Simulation summary

IrSrSb2 in #71 / r2SCAN+rVV10 / shortest Ir–Sb bond length 2.64 angstrom / shortest Sr–Sb bond length 3.18 angstrom
Sc4AsSe3 in #65 / r2SCAN / shortest Sc–As bond length 2.65 angstrom / shortest Sc–Se bond length 2.74 angstrom
In3Ag2Mg4 in #2 / r2SCAN / shortest Mg–In bond length 2.99 angstrom / shortest Mg–Ag bond length 3.01 angstrom
Fe2CeCl8 in #12 / r2SCAN+U+rVV10 / shortest Fe–Cl bond length 2.17 angstrom / shortest Ce–Cl bond length 2.67 angstrom
MgCuBr4 in #12 / r2SCAN+rVV10 / shortest Cu–Br bond length 2.44 angstrom / shortest Mg–Br bond length 2.58 angstrom
Sr2Ni4GeAs3 in P-4m2 / r2SCAN / shortest Ni–As bond length 2.40 angstrom / shortest Ni–Ge bond length 2.40 angstrom / shortest Sr–As bond length 3.19 angstrom
Pt3YP in #99 / r2SCAN / shortest Pt–P bond length 2.23 angstrom / shortest Y–Pt bond length 2.95 angstrom
SnMnBiO6 in #102 / r2SCAN / shortest Mn–O bond length 1.88 angstrom / shortest Sn–O bond length 2.06 angstrom / shortest Bi–O bond length 2.18 angstrom